DFT results

| Formula | Symmetry | Case | Theory | Remark | Result |
|---|---|---|---|---|---|
| Y3Ru2Ni | P4/mmm | - | HSE | - | min. optical phonon freq. at Γ (imag. as negative) 64.23 cm⁻¹ |
| BaIn(BO3)F2 | P63/m | neutral B vacancy, B-rich | r²SCAN | - | formation energy before relaxation 11.09 eV; variation of the total magnetic moment 1 μB |
| V8Pd | I4/mmm, #139 | under an applied pressure of 1.5 GPa | PBEsol+DMFT | - | calculated band-gap energy 0.0 eV |
| Hf4O | Cmce, #64 | - | r²SCAN | - | density 13.29 g cm⁻³; energy above the convex hull of competing phases 8 meV atom⁻¹; cohesive energy Ec 6.83 eV per atom; N(EF) 0.43 per eV per atom |
| P-3m1 PtSe2(0001)/C2/c Y2SiO5(20-1) interface | - | - | r2SCAN+rVV10 | - | minimum distance across the interface d_min 2.75 Å; interfacial dipole energy -0.02 eV |
| MgTiPdIn | P4mm, #99 | - | r²SCAN | - | electric field gradient (EFG) Vzz at magnesium nuclei 0.20 ×10²¹ V/m²; EFG asymmetry parameter η at the Mg site 0.00; magnitude of the Mg quadrupole coupling constant 0.953 MHz; frequency of the uppermost Mg NQR line 0.286 MHz; electric field gradient (EFG) Vzz at titanium nuclei 1.08 ×10²¹ V/m²; EFG asymmetry parameter η at the Ti site 0.00 |
| AgCdAlTe3 | Cm, #8 | - | HSE | - | calculated band-gap energy 1.3 eV |
| Al6Sb4Te3 | R3, #146 | - | r2SCAN+rVV10 | - | lattice thermal conductivity along the a axis at 300 K from the Boltzmann transport equation with r2SCAN 9.77 W/m-K; b-axis lattice thermal conductivity at 300 K from the Boltzmann transport equation with r2SCAN 9.77 W/m-K; κph ∥ c (300 K, BTE, r2SCAN) 9.46 W/m-K; κ-weighted median phonon MFP (r2SCAN, BTE, 300 K) 172.8 nm; direction-averaged phonon thermal conductivity of the isotopically pure crystal at 300 K from the Boltzmann transport equation with r2SCAN 9.98 W/m-K; relative weight of four-phonon processes in the scattering of heat-conducting phonons at 300 K (r2SCAN Boltzmann transport) 8.6 % |
| Ti55Ta30Cu15 glass | - | - | r²SCAN | a learned potential made the glass; some cells are partly ordered; this method failed its lab check | overall thermal conductivity λ at 300 K 5.09 W/m-K; κe at 300 K 4.53 W/m-K; vibrational contribution to the thermal conductivity at 300 K 0.56 W/m-K |
| Cs3Ru2As3 | P2_1/m, #11 | - | r2SCAN+rVV10 | - | Ru 4d contribution to N(EF) in states per eV per Ru atom 1.07; As 4s contribution to N(EF) in states per eV per As atom 0.004; As 4p contribution to N(EF) in states per eV per As atom 0.73 |
| C2H10N2Te5 | P2_12_12, #18 | - | vdW-DF2 | - | calculated band-gap energy 0.0 eV |
| Yb2Te4O11 | C2/c, #15 | - | r²SCAN | - | bulk modulus 63 GPa |
| HfTiZnN | P2/c, #13 | 2/2 superlattice | GGA-PBEsol | - | electronic DOS in a window of about ±0.4 eV centered on the Fermi energy 0.497 states/eV per atom |
| monolayer WSSe (Se side down) on Ti3C2Cl2 | - | - | r2SCAN+rVV10 with HSE06 band edges | this method failed a lab check: a barrier's change between two contacts, against spectra | n-type SBH 1.326 eV; p-type SBH 0.604 eV |
| ScNpO3 | Pnma | - | r2SCAN+U | - | E_above_hull 0.0 meV atom⁻¹; density 8.41 g cm⁻³ |
| FePd4Zn | P4/mmm, #123 | - | r²SCAN | - | second-order elastic constant C11 225 GPa; second-order elastic constant C12 122 GPa; second-order elastic constant C13 159 GPa; second-order elastic constant C33 199 GPa; second-order elastic constant C44 86.8 GPa; second-order elastic constant C66 61.3 GPa |